Calculated properties

1. BaPt2As2 (I4/mmm): PBEsol unit cell volume (Z = 2) 209.3 Å³
2. TlAuBr4 (C2/c): r2SCAN+rVV10 unit cell volume 745.0 Å³, number of formula units Z 4
3. TlCdScTe3 (P21/m): r2SCAN+rVV10 unit cell volume 382.4 Å³, number of atoms in the cell 12
4. Zn4HgSeTe4 (P1): Stillinger-Weber (force field) unit cell volume 281.7 Å³, number of formula units Z 1
5. MgO (F-43m): PBE unit cell volume 97.81 Å³, number of atoms in the cell 8, volume per atom 12.23 Å³
6. LiScAuAl (F-43m): mBEEF unit cell volume (Z = 4) 260.5 Å³
7. MgCd2CoO4 (Cm): r2SCAN unit cell volume (Z = 2) 222.8 Å³
8. GeSb2Se4 (R3m): rev-vdW-DF2 unit cell volume (hexagonal axes, 21 atoms) 545.8 Å³
9. cubic Laves phase HoIr2: PBE0 unit cell volume 420.5 Å³, number of atoms in the cell 24, volume per atom 17.52 Å³
10. In3AlP4 (Pmm2): PBE unit cell volume 199.0 Å³, number of formula units Z 1
11. TiNbSi2As2 (P4mm): MS1 unit cell volume 94.78 Å³, number of formula units Z 1
12. Ti2Ta4C5 (C2/m): r2SCAN unit cell volume (22 atoms) 257.4 Å³
13. Sc3Ta3Al2N2 (Amm2): MACE-MPA-0 (machine-learned potential) unit cell volume (20 atoms) 316.2 Å³
14. CsRbPa2S6 (P21/m): r2SCAN+rVV10 unit cell volume 598.0 Å³, number of atoms in the cell 20
15. Hf3SSe5 (P31m): PET-OMAD-S+D3(BJ) (machine-learned potential) unit cell volume (Z = 1) 199.8 Å³, volume per atom 22.20 Å³
16. Mg2CdZnSe4 (R-3m): MACE-MPA-0 (machine-learned potential) unit cell volume (hexagonal axes) 508.7 Å³, number of atoms in the cell 24, volume per atom 21.19 Å³
17. ScAl3N4 (P-43m): CHGNet 0.3.0+D3(BJ) (machine-learned potential) unit cell volume (8 atoms) 90.49 Å³
18. Mo2Ga2C (P63/mmc): r2SCAN unit cell volume (10 atoms) 144.5 Å³
19. Ti4RuPd (P4/mmm): optPBE-vdW unit cell volume (6 atoms) 94.59 Å³
20. Cu3AsS2Se2 (C2): MACE-MPA-0 (machine-learned potential) unit cell volume (16 atoms) 325.4 Å³
21. carbon diselenide (P42/mnm): rVV10 unit cell volume 176.4 Å³, number of atoms in the cell 6
22. SrMgCu2Si2 (P-3m1): r2SCAN unit cell volume 109.5 Å³, number of atoms in the cell 6
23. MgMnCu2N (P4/mmm): TPSS unit cell volume 61.76 Å³, number of formula units Z 1
24. Nb3Ru (P4/mmm): r2SCAN unit cell volume 268.6 Å³, number of formula units Z 4
25. Cu3TeSe3Br (R3m): PBEsol unit cell volume (hexagonal axes, Z = 3) 546.3 Å³
26. hafnium monosilicide (Cmmm): PBEsol unit cell volume (Z = 2) 68.36 Å³
27. Mg6Te5Se (P31m): PBE unit cell volume (Z = 1) 396.9 Å³, volume per atom 33.08 Å³
28. Ca3Te2S (C2/c): r2SCAN+rVV10 unit cell volume (24 atoms) 693.6 Å³
29. VWSi4 (Amm2): PBE unit cell volume 162.2 Å³, number of formula units Z 2, volume per atom 13.52 Å³
30. Sr2UNiO6 (Fm-3m): r2SCAN unit cell volume 545.1 Å³, number of formula units Z 4
31. Fe13Si3 (Pm-3m): SevenNet-0 (machine-learned potential) unit cell volume 179.7 Å³, number of formula units Z 1
32. KCdCO3H (P-6m2): PBEsol+D3(BJ) unit cell volume (Z = 1) 90.32 Å³